{"compound": "monoclinic LaICl2", "space_group": "P21/m", "method": "r2SCAN", "optical dielectric constant calculated with r2SCAN": 4.30}
{"compound": "monoclinic CsCrI3 (cesium chromium triiodide)", "space_group": "C2/c", "method": "r2SCAN+rVV10", "m*_DOS,e [m_0]": 6.68, "m*_e along the lightest axis [m_0]": 1.48, "energy of the next band above the CBM at the same k-point, relative to the CBM [eV]": 2.10, "hole density-of-states effective mass [m_0]": 4.23, "minimum eigenvalue of the hole effective-mass tensor [m_0]": 2.39, "effective hole mass m_h* along the direction of largest mass [m_0]": 10.76}
{"compound": "hexagonal NaAuCO3", "space_group": "P63/mcm", "method": "DD-r2SCANH with spin-orbit coupling", "calculated band gap E_g [eV]": 4.22}
{"compound": "Ba3MoO6", "space_group": "P-1", "method": "r2SCAN", "calculated band gap E_g [eV]": 2.35}